formula; space group; system; method; result
HfTi2Mo; P4/mmm; -; r2SCAN; "real part of the dielectric constant at a wavelength of 633 nm -2.0; imaginary part of the dielectric function at 633 nm 23"
MgP4; P21/c, no. 14; -; HSE06; calculated E_g 1.2 eV
Sc3Mg2Pd4; P-3m1; -; r2SCAN; "ε_2 at 0.5 eV excluding the intraband (Drude) term 129; ε_2 at 0.75 eV excluding the intraband (Drude) term 68; ε_2 at 1 eV excluding the intraband (Drude) term 37; ε_2 at 1.25 eV excluding the intraband (Drude) term 19; ε_2 at 1.5 eV excluding the intraband (Drude) term 11; ε_2 at 2 eV excluding the intraband (Drude) term 8.6"
Zn4Pt15Ni; P4/mmm, no. 123; -; r2SCAN; density of states at the Fermi level 0.88 per eV per atom
Mn2AcO6; P-31m, no. 162; -; r2SCAN+U; density of states at the Fermi level with spin-orbit coupling 0.46 per eV per atom
V6Sr8O19; C2, no. 5; -; r2SCAN+U; "average frequency weighted by the Sr partial VDOS 135 cm-1; average frequency weighted by the V partial VDOS 323 cm-1; average frequency weighted by the O partial VDOS 389 cm-1"
Tl12Cs2O7; P-3, no. 147; -; r2SCAN+rVV10; "electric field gradient V_zz at Cs -7.41 ×10²¹ V/m²; Cs-site field-gradient asymmetry parameter 0.00; abs(C_Q) for Cs 0.615 MHz; position of the highest-frequency peak in the cesium NQR spectrum 0.132 MHz"
Sc4GeAsSe2; P2/m, no. 10; -; r2SCAN; "ε_2 at 3 eV excluding the intraband (Drude) term 9.4; ε_2 at 5 eV excluding the intraband (Drude) term 8.6"
CuAgPO4; I-4, no. 82; -; r2SCAN; "m_n* parallel to the (001) plane 4.1 m_e; electron mass parallel to the c-axis 3.9 m_e"
Mg4ScY; Immm, no. 71; -; r2SCAN; density of states at the Fermi level 0.78 per eV per atom
L10 CuAu; -; under biaxial strain of -1.5% in the (100) plane; optB88-vdW; "N(E) within ~0.2 eV of E_F 0.306 states/eV per atom; average electron speed at the Fermi level 11.08 10⁵ m/s; strain energy 2.981 meV atom⁻¹; average in-plane normal stress (+ tensile, − compressive) -1.451 GPa"
SnCaBaSb2; Cmc21, no. 36; evaluated at temperature T = 300 K; r2SCAN+rVV10; "100 × F_cubic/F_harmonic at classical thermal displacements 24; four-phonon percentage of the total scattering rate of heat-carrying phonons 13; percentage contribution of tunneling to thermal conductivity 16"